| formula | space group | measured | functional | remark | result |
|---|---|---|---|---|---|
| ordered In₀.₂₅Ga₀.₂₅Al₀.₅Cl₂ | No. 164 | - | r2SCAN+rVV10 | - | E_hull 76 meV per atom; cohesive energy (E_coh) 3.48 eV atom⁻¹; density ρ 2.16 g/cc |
| MgBaO₂ | No. 129 | - | DFT-r2SCAN | - | E_hull 35 meV per atom; cohesive energy (E_coh) 5.19 eV atom⁻¹; density ρ 5.32 g/cc |
| Rb₂CuC₂O₆ | No. 12 | - | r2SCAN+U | - | E_hull 12 meV per atom; density ρ 3.49 g/cc |
| cubanite (Fe₂CuS₃) | - | density 4.1 g/cm³ (cubanite) | DFT-r2SCAN | - | E_hull 0.0 meV per atom; cohesive energy (E_coh) 4.24 eV atom⁻¹; density ρ 4.09 g/cc |
| La7VO7Se5 | Cmcm | - | DFT-r2SCAN | - | E_hull 0.0 meV per atom; cohesive energy (E_coh) 6.35 eV atom⁻¹; density ρ 6.08 g/cc |
| GaInMgO₄ | No. 160 | - | DFT-r2SCAN | - | E_hull 30 meV per atom; cohesive energy (E_coh) 4.87 eV atom⁻¹; density ρ 5.58 g/cc |
| KRhVS3 | P21/m | - | DFT-r2SCAN | - | E_hull 47 meV per atom; cohesive energy (E_coh) 4.37 eV atom⁻¹; density ρ 3.90 g/cc |
| Rb₂PoCl₄ | No. 139 | - | r2SCAN+rVV10 | One compound that might be among its lowest competing phases, Rb5Po6Cl16 (structure by analogy, space group P4/mbm, with 54 atoms in its primitive cell), went uncalculated, so the energy above the hull may be too low | E_hull 49 meV per atom |